WPtCu in P4/nmm, #129 by DFT (r2SCAN) -> DOS(E<sub>F</sub>) (with SOC) 0.39 per eV per atom, cohesive energy per atom with spin-orbit coupling (SOC) 5.69 eV atom⁻¹
KNa<sub>7</sub>Pb<sub>2</sub>O<sub>7</sub> in P2<sub>1</sub>/c, #14 by DFT (r2SCAN) -> NN Pb–O separation 2.08 Å, NN Na–O separation 2.26 Å, NN K–O separation 2.67 Å
Ca<sub>3</sub>Fe<sub>2</sub>(SeO<sub>3</sub>)<sub>6</sub> in R-3c, #167 by r2SCAN+U -> 11 component of the elastic stiffness tensor in Voigt notation 118 GPa, 12 component of the elastic stiffness tensor in Voigt notation 44.0 GPa, 13 component of the elastic stiffness tensor in Voigt notation 41.0 GPa, 33 component of the elastic stiffness tensor in Voigt notation 60.5 GPa, 44 component of the elastic stiffness tensor in Voigt notation 35.0 GPa, 14 component of the elastic stiffness tensor in Voigt notation 8.4 GPa
KSe3 in C2 by HSE06+SOC -> number density of carriers of each sign without doping at 600 K 1.4e+15 cm^-3, number density of carriers of each sign without doping at 900 K 1.2e+17 cm^-3
BaPa(PO<sub>4</sub>)<sub>2</sub> in C2/c, #15 by DFT (r2SCAN) -> mean atoms-in-molecules (AIM) basin volume for Ba 24.2 Å3, mean atoms-in-molecules (AIM) basin volume for Pa 16.4 Å3, mean atoms-in-molecules (AIM) basin volume for P 2.7 Å3, mean atoms-in-molecules (AIM) basin volume for O 14.3 Å3
Cs<sub>2</sub>GeBr<sub>4</sub>ClI in I4mm, #107 by DFT-PBEsol -> directionally averaged hole effective mass (harmonic mean) 0.748 m_e, modulus of rigidity (Hill average) 6.08 GPa, VRH Young's modulus 15.40 GPa, elastic constant C<sub>11</sub> 19.31 GPa, elastic constant C<sub>12</sub> 5.12 GPa, elastic constant C<sub>13</sub> 8.63 GPa
Zr<sub>2</sub>PTe in R3m, #160 by DFT (r2SCAN) -> volume-specific absorption cross-section σ<sub>abs</sub>/V of a small sphere in H₂O (400–700 nm) 17 μm²/μm³, volume-specific absorption cross-section σ<sub>abs</sub>/V of a small sphere in H₂O (700–1350 nm) 7.7 μm²/μm³
MgNb2S4 in Pnnm by DFT (r2SCAN) -> rms vibrational amplitude of magnesium along a single axis at T = 298 K 0.088 Å, rms vibrational amplitude of niobium along a single axis at T = 298 K 0.060 Å, rms vibrational amplitude of sulfur along a single axis at T = 298 K 0.071 Å
MgGa<sub>12</sub>Al<sub>6</sub> in R-3, #148 by DFT (r2SCAN) -> worst-axis ρ<sub>0λ</sub> 8.37 ×10⁻¹⁶ Ω m²
Mn<sub>3</sub>FeGe<sub>2</sub> in Amm2, #38, double counting: fixed, bands: r2scan, kelvin: 600 by r2SCAN+DMFT at 600 K with a fixed double counting, paramagnetic -> PM-state E<sub>gap</sub> (DMFT) 0.0 eV, long-time μ<sub>loc</sub> (DMFT) 3.15 μ_B, instantaneous local moment (DFT+DMFT) 3.397 μ_B
Sr2PbTiO6 in P21/c by DFT (r2SCAN) -> main component V<sub>zz</sub> of the EFG tensor at Sr -4.41 ×10²¹ V/m², Sr-site field-gradient asymmetry parameter 0.60, abs(C<sub>Q</sub>) for Sr 32.5 MHz, highest Sr NQR frequency 5.26 MHz, main component V<sub>zz</sub> of the EFG tensor at Pb 2.04 ×10²¹ V/m², Pb-site field-gradient asymmetry parameter 0.41
CuMnIn<sub>4</sub>S<sub>8</sub> in R3m, #160 by DFT (r2SCAN) -> g(E<sub>F</sub>) 0.22 per eV per atom
amorphous Si92Al8 oxynitride with 30% N by DFT (r2SCAN) (remark: a learned potential made the glass) -> low-frequency dielectric constant 5.392
In2WO6 in P42/mnm, at 300 K by DFT (r2SCAN) -> phonon thermal conductivity along the a axis 12 W/mK, lattice thermal conductivity along [010] 12 W/mK, κ<sub>L</sub> along c 12 W/mK
Hf<sub>5</sub>Sn<sub>3</sub>Se in P6<sub>3</sub>/mcm, #193 by DFT (r2SCAN) -> formation energy -0.66 eV atom⁻¹
SrEuH<sub>2</sub>Cl<sub>2</sub> in P4mm, #99 by r2SCAN shifted to the HSE06 gap -> ordinary-ray index of refraction at a wavelength of 589 nm 1.93, n (E ∥ c, λ = 589 nm) 1.90
PdAuBi<sub>4</sub> in P2<sub>1</sub>/c, #14 by r2SCAN+rVV10 -> Bi 6p electron count per atom (filled states) 3.2, occupied Bi 6p band centre relative to E<sub>F</sub> -2.90 eV
ordered Mg<sub>0.75</sub>Cd<sub>0.25</sub>Te(114) in P-4m2, #115, Mg<sub>3</sub>CdTe<sub>4</sub> termination above Mg<sub>3</sub>CdTe<sub>4</sub>, from the bulk band edges by hybrid DFT (HSE06) -> surface ionization potential 6.19 eV
Hf<sub>4</sub>PtAl in I422, #97 by DFT (r2SCAN) -> worst-axis ρ<sub>0λ</sub> 34.5 ×10⁻¹⁶ Ω m²
Hf<sub>4</sub>RhAg in P4/mmm, #123 by DFT (r2SCAN) -> electronic DOS in a window of about ±0.2 eV centered on the Fermi energy 0.516 states/eV per atom, directionally averaged bare plasma frequency 3.762 eV, in-plane Drude plasma frequency 4.284 eV, ω<sub>p</sub> ∥ c 2.396 eV, ρ<sub>0λ</sub> averaged over transport directions 16.69 10⁻¹⁶ Ω m², ρλ perpendicular to the c-axis 12.73 10⁻¹⁶ Ω m²
RhPS<sub>4</sub> in P-1, #2, 600 K by r2SCAN+rVV10 -> median MFP of heat-carrying phonons 22 nm, thermal-conductivity-weighted median phonon group velocity 3.3 km/s, median relaxation time τ of the heat carriers 5.7 ps
ZnBeCr<sub>4</sub>S<sub>8</sub> in F-43m, #216 by DFT (r2SCAN) -> abs(C<sub>Q</sub>) for Be 0.022 MHz, highest Be NQR frequency 0.011 MHz, main component V<sub>zz</sub> of the EFG tensor at Cr 0.28 ×10²¹ V/m², Cr-site field-gradient asymmetry parameter 0.86, abs(C<sub>Q</sub>) for Cr 1.00 MHz, highest Cr NQR frequency 0.558 MHz
Ba<sub>2</sub>CuZn<sub>3</sub>Ga<sub>4</sub> in P-4m2, #115 by DFT (r2SCAN) -> barium 5d density of states at the Fermi energy per eV per barium atom 0.70, copper 3d density of states at the Fermi energy per eV per copper atom 0.15, zinc 3d density of states at the Fermi energy per eV per zinc atom 0.014, gallium 4s density of states at the Fermi energy per eV per gallium atom 0.048, gallium 4p density of states at the Fermi energy per eV per gallium atom 0.65
CaFeAsF in P4/nmm by hybrid DFT (HSE06) -> computed minimum direct band gap 1.12 eV
TiCoAl(001) in Cmcm, #63, 10.0 Å slab by HSE12 -> WF 4.14 eV
Y<sub>3</sub>Al<sub>5</sub>O<sub>12</sub>(100) covered by Al(100) by r2SCAN+rVV10 -> minimum atom–atom distance between film and substrate 1.74 Å, interfacial dipole 1.35 eV
Rb<sub>2</sub>CdCl<sub>2</sub>Br<sub>2</sub> in I4/mmm, #139, neutral V<sub>Br</sub>, 35-site supercell by DD-r2SCANH (remark: doubtful: the k-mesh, or the interpolation on it, may be too coarse) -> computed max. energy gap near E<sub>F</sub> 4.058 eV
C<sub>11</sub>H<sub>13</sub>N<sub>2</sub>O<sub>5</sub>PZn in P2<sub>1</sub>, #4 by r2SCAN+rVV10 -> average Bader charge of N -1.25 e, average Bader charge of H 0.15 e, average Bader charge of Zn 1.39 e, average Bader charge of C 0.24 e, average Bader charge of P 3.67 e, average Bader charge of O -1.42 e
hexagonal C(0001)/BaO<sub>2</sub>(110) stack by r2SCAN+rVV10 with HSE06 band edges (remark: this method failed a lab check: a barrier's change between two metals on one substrate) -> n-type barrier height 2.73 eV, p-type barrier height 1.13 eV
CaNi<sub>2</sub>Zn<sub>3</sub> in P6/mmm, #191 by DFT (r2SCAN) -> energy of the highest-frequency phonon mode 34 meV
LaPdAs in I41md by DFT-PBEsol -> minimum optical phonon frequency ω<sub>min</sub> at the Γ point (imaginary modes negative) 46.67 1/cm
Rh<sub>2</sub>S<sub>3</sub> in Pbcn, #60 by DFT (r2SCAN) -> electron Fröhlich parameter α<sub>e</sub> 0.084, electron polaron stabilization energy 2.5 meV, Fröhlich electron-phonon coupling parameter for holes 0.063, stabilisation energy of the hole polaron 1.8 meV, hole polaron effective mass 0.68 m_e